Simulation summary

compound; symmetry; case; method; energy of cleavage [J/m²]
Sb2S2Te; R3m, #160; 2D sheet, 3 layers; r2SCAN+D3(BJ); 0.4
MgAl2Se4; R-3m, #166; 2D sheet, 2 layers; LDA; 0.1
Ge2SnF8; C2/m, #12; 2D sheet, 3 layers; r2SCAN+rVV10; 0.2
Zn2In2S5; R3m; sheet, 2 layers; PBEsol+D3(BJ); 1.1
TaSe2; P-6m2, #187; 2D sheet, 3 layers; r2SCAN+D3(BJ); 0.5
rhombohedral CrI3; -; 2D sheet, 2 layers; rVV10; 0.3
MoSSe; R3m, #160; 2D sheet, 2 layers; optB88-vdW; 0.4